First-principles data

| Formula | Space group | Functional | Result |
|---|---|---|---|
| Pd8PtSb2 | Immm | r²SCAN | volume of the unit cell 361.9 Å³; number of formula units Z 2; volume per atom 16.45 Å³ |
| NaNp4O12 | P-1 | r2SCAN+U | volume of the unit cell 276.6 Å³; number of formula units Z 1 |
| orthorhombic MgSiN2 | Pna21 | HSE | volume of the unit cell (16 atoms) 169.1 Å³ |
| rhombohedral graphite (carbon) | R-3m | GFN1-xTB (tight binding) | volume of the unit cell (hexagonal axes, 6 atoms) 51.31 Å³; volume per atom 8.551 Å³ |
| Mg2BiI | I-42d | r2SCAN+rVV10 | volume of the unit cell 588.0 Å³; number of formula units Z 4 |
| PaRhAl5 | P4/mmm | r²SCAN | volume of the unit cell 127.5 Å³; number of formula units Z 1 |
| potassium hexafluororhenate(IV) | P-3m1 | GGA-PBEsol | volume of the unit cell 134.3 Å³; number of atoms in the cell 9 |
| AgCuO2 | P2/m | r2SCAN+U | volume of the unit cell 101.1 Å³; number of atoms in the cell 8; volume per atom 12.64 Å³ |
| manganese(III) fluoride | C2/c | r2SCAN+U | volume of the unit cell 202.4 Å³; number of atoms in the cell 16 |
| NiSn2 | Fm-3m | OFR2 | volume of the unit cell 237.4 Å³; number of atoms in the cell 12 |
| Rb2AuGaCl6 | Fm-3m | r2SCAN+rVV10 | volume of the unit cell (40 atoms) 1023 Å³ |
| Zr3Co | Cmcm | r²SCAN | volume of the unit cell (Z = 4) 319.0 Å³; volume per atom 19.94 Å³ |
| FeBeSi | Pnma | r²SCAN | volume of the unit cell 115.1 Å³; number of atoms in the cell 12 |
| BaMg2Ti2O7 | Cmm2 | HSE | volume of the unit cell (Z = 4) 556.0 Å³ |
| CaSnBi2 | P4/mmm | r²SCAN | volume of the unit cell (4 atoms) 118.2 Å³ |
| ThAu2Cd | Fm-3m | r²SCAN | volume of the unit cell (16 atoms) 359.8 Å³ |
| Mg3YCu3 | P63/m | r2SCAN+SOC | volume of the unit cell (Z = 2) 258.6 Å³ |
| In8NAs4Sb3 | R3m | PET-OMat-S (machine-learned potential) | volume of the unit cell (hexagonal axes, Z = 3) 1461 Å³ |
| In2AsF | P4/nmm | GGA-PBEsol | volume of the unit cell (8 atoms) 173.7 Å³; volume per atom 21.72 Å³ |
| SnZnSSe | Pmc21 | rVV10 | volume of the unit cell (8 atoms) 220.0 Å³ |
| Sc3CoIn2 | P4/mmm | GGA-PBEsol | volume of the unit cell 115.8 Å³; number of atoms in the cell 6 |
| LiAg | P4/mmm | GGA-PBEsol | volume of the unit cell (Z = 1) 29.97 Å³ |
| HfCu4Cd | F-43m | DFT-LDA | volume of the unit cell (24 atoms) 322.0 Å³ |
| FePdB2 | Amm2 | GGA-PBEsol | volume of the unit cell 72.31 Å³; number of formula units Z 2 |
| YCu2Zn | Pnma | GGA-PBEsol | volume of the unit cell 258.8 Å³; number of formula units Z 4 |
| GdLu3O6 | Ia-3 | r²SCAN | volume of the unit cell (80 atoms) 1147 Å³ |
| manganese orthosilicate olivine | - | LAK | volume of the unit cell (Z = 4) 328.7 Å³ |
| palladium(II) selenide | P42/mmc | DFT-LDA | volume of the unit cell 83.32 Å³; number of atoms in the cell 4 |
| ScInO3 | R3c | MACE-MPA-0+D3(BJ) (machine-learned potential) | volume of the unit cell (hexagonal axes) 371.8 Å³; number of atoms in the cell 30 |
| Rh8Li3ZnGe4 | I4/mmm | r²SCAN | volume of the unit cell 419.0 Å³; number of formula units Z 2; volume per atom 13.10 Å³ |
| A15 Nb3Sb | - | r²SCAN | volume of the unit cell 147.3 Å³; number of atoms in the cell 8 |
| GaAlCr2O6 | R3 | r2SCAN+U | volume of the unit cell (hexagonal axes, 30 atoms) 283.2 Å³ |